First-principles data

r2SCAN run on HfSc9Zr2 [P4/mmm] finished: calculated band gap with spin-orbit coupling = 0.00 eV
PBEsol run on BiBrCa2 [R-3m], uniaxially strained by -1% along [0001] finished: calculated smallest direct gap = 0.534 eV
r2SCAN run on K6O5Pb2(203) [P-1], terminated by Pb (out of PbO) over half a plane of K12Pb2O8, O (out of PbO) and PbO, from the bulk band edges finished: surface electron affinity = 0.86 eV
r2SCAN run on SrRhIn2Al2 [Pmma] finished: field gradient Vzz (In) = 6.12 ×10²¹ V/m², field gradient's asymmetry (In) = 0.22, quadrupole coupling size (In) = 114 MHz, highest NQR line (In) = 19.0 MHz
HSE06 run on CuCoF5 [Immm] finished: sizes of the largest moments within atomic spheres (Co) = 3.05 μB, sizes of the largest moments within atomic spheres (Cu) = 0.82 μB, sizes of the largest moments within atomic spheres (F) = 0.20 μB
r2SCAN run on CeRuSi2 [P2_1/m] finished: electrons per atom (filled shells, Ce 5d) = 2.4, band centre from the Fermi level (filled shells, Ce 5d) = -2.65 eV, electrons per atom (filled shells, Ce 4f) = 1.1, band centre from the Fermi level (filled shells, Ce 4f) = -0.46 eV, electrons per atom (filled shells, Ru 4d) = 7.5, band centre from the Fermi level (filled shells, Ru 4d) = -2.84 eV
r²SCAN+rVV10 run on Bi4Se7Sn [P-3m1] finished: hole mass (in the ab plane) = 0.67 m_e, hole mass (along c) = 0.80 m_e
PBEsol+DMFT run on L12 Ir3Ti(111) [Pm-3m], film 4.4 angstroms in thickness finished: largest lasting moment of a d shell in the paramagnet = 0.077 μB, largest instantaneous moment of a d shell = 1.556 μB, mass enhancement of the quasiparticles = 1.030
r²SCAN+U+rVV10 run on BiCu3IO8Se2 [Pmmn] finished: nearest neighbours (Se–O) = 1.69 Å, nearest neighbours (Cu–O) = 1.94 Å, nearest neighbours (Bi–O) = 2.26 Å, nearest neighbours (Cu–I) = 3.14 Å
r2SCAN run on fluorite-type AuIn2, neutral indium-site vacancy, at the In-rich extreme finished: formation energy = 0.94 eV
r2SCAN run on Y4PtZn [F-43m] finished: electrons outside the atoms per formula unit = 0.32
r²SCAN+rVV10 run on Fm-3m Pd(100) on Pn-3m Cu2O(110) finished: shortest distance across = 2.23 Å, interface dipole = 0.646 eV
r²SCAN with HSE06 band edges run on Hf3Si2–CdS (000-1) interface (remark: this method failed a lab check: a barrier's change between two contacts on one III–V crystal; this method failed a lab check: a barrier's change between two nitrides or other such compounds on Si or Ge) finished: electron barrier = 0.46 eV, hole barrier = 1.71 eV
r2SCAN run on AlLa3MgO8Sr [Amm2] finished: hole mass (along c) = 0.92 m_e, hole mass (along a) = 4.3 m_e, hole mass (along b) = 4.9 m_e
LDA run on La4CdNiO4 [Cmmm] finished: density of states within about 0.4 eV of the Fermi level = 0.528 states/eV per atom
r²SCAN+rVV10 run on TiGa3 (112)/GeAsSe (001) stack finished: shortest distance across = 2.60 Å, interface dipole = -0.24 eV
r2SCAN run on AgSnSr [P-6m2] finished: elastic constant (C11) = 109 GPa, elastic constant (C12) = 34.3 GPa, elastic constant (C13) = 27.8 GPa, elastic constant (C33) = 43.1 GPa, elastic constant (C44) = 26.7 GPa
r2SCAN run on Al2Pt8Sb [C2/m] finished: nearest neighbours (Pt–Al) = 2.55 Å, nearest neighbours (Pt–Sb) = 2.59 Å
r²SCAN+U run on BaO16Ti8 [C2/c] finished: spontaneous polarisation = 0.0 μC/cm²
r²SCAN with HSE06 band edges run on delafossite CuInO2 [R-3m], In on Cu's site, in the growth that favours it most (remark: further charges may be stable) finished: formation energy with Fermi level at valence band top (charge +2) = 0.81 eV, formation energy with Fermi level at valence band top (charge +1) = 1.32 eV, formation energy with Fermi level at valence band top (charge 0) = 2.49 eV
PBEsol run on NbOsAs [F-43m] finished: volume = 17.6 Å³/atom
r2SCAN run on Ba3In2TeO9 [Immm] finished: electron effective mass = 0.24 m_e
r2SCAN run on LaYbS3 [Pnma], at 300 K finished: lattice thermal conductivity (a) = 1.7 W/(m K), lattice thermal conductivity (b) = 1.3 W/(m K), lattice thermal conductivity (c) = 1.4 W/(m K)
PBEsol run on ordered Rb0.5K1.5Po [P-4m2] finished: transverse speed of sound in a polycrystal = 1.280 km/s, elastic Debye temperature = 116.5 K